First-principles data

When monoclinic CaNb2Se6 (calcium niobium selenide) (C2/m, no. 12) is calculated with LDA, the volume of the conventional unit cell (Z = 2) is 472.6 Å³.
We ran PBEsol on rhombohedral Sn4As3 (tin arsenide) (R-3m, no. 166) and found that its unit cell volume (hexagonal axes, Z = 3) is 517.9 Å³.
When Ag2SnGeCl6 (R3) is calculated with WC, the cell volume V (hexagonal axes) is 746.4 Å³ and the number of formula units Z is 3.
We ran PBE+D3(BJ) on rock-salt CaS (Fm-3m) and found that its unit cell volume (8 atoms) is 179.1 Å³.
When IrCuAl3 (P3m1) is calculated with PBEsol, the unit-cell volume is 75.83 Å³ and the number of formula units Z is 1.
We ran GFN1-xTB (tight binding) on trigonal NbSi3C2Ge2 (P3m1, no. 156) and found that its unit cell volume is 133.1 Å³ and its number of formula units Z is 1.
We ran SevenNet-l3i5 (machine-learned potential) on AgZrS2 (R3m) and found that its unit cell volume (hexagonal axes) is 234.9 Å³ and its number of formula units Z is 3.
When monoclinic Hf2ThO3I6 (Cm, no. 8) is calculated with MACE-MPA-0+D3(BJ) (machine-learned potential), the unit cell volume (24 atoms) is 603.4 Å³.
When rhombohedral BiOF (R-3m, no. 166) is calculated with MACE-MPA-0 (machine-learned potential), the unit cell volume (hexagonal axes) is 291.0 Å³, the number of atoms in the cell is 18 and the volume per atom is 16.17 Å³.
When Cs2AgInCl6 double perovskite is calculated with PBE, the unit cell volume (Z = 4) is 1213 Å³.
When monoclinic Cu4TiTe3S (Cm, no. 8) is calculated with PBEsol, the volume of the unit cell is 381.6 Å³ and the number of formula units Z is 2.
When tetragonal CsRbCa2P2 (cesium rubidium calcium phosphide) (P4mm, no. 99) is calculated with PBEsol, the unit cell volume (6 atoms) is 197.2 Å³.